Calculated properties

We ran PBEsol on monoclinic In₄HgSeTe₂ [P2/m] and found that its heat of formation is -0.3 eV/atom. We ran PBEsol on trigonal Cs₂MoF₆ [P-3m1] and found that its heat of formation is -2.7 eV/atom. We ran PET-OMat-S (machine-learned potential) on orthorhombic In₂Al₂PNSb₂ [Pmm2] (SL with (m, n) = (1, 1)) and found that its heat of formation is -0.1 eV/atom. We ran r2SCAN on monoclinic Sc₅AsTe₅ [C2/m] and found that its heat of formation is -1.4 eV/atom. We ran rev-vdW-DF2 on ScRh2NiB [P4/mmm] and found that its heat of formation is -0.7 eV/atom. We ran optB88-vdW on orthorhombic La₃Pd₄Zn₄ [Immm] (remark: doubtful: it includes the strain energy of another functional's geometry) and found that its heat of formation is -0.7 eV/atom. We ran r2SCAN+rVV10 on BaYPdTe3 [Cmcm] and found that its heat of formation is -1.5 eV/atom. We ran r2SCAN on rhombohedral Rb₂AlNp₃O₁₂ [R-3m] and found that its heat of formation is -2.8 eV/atom.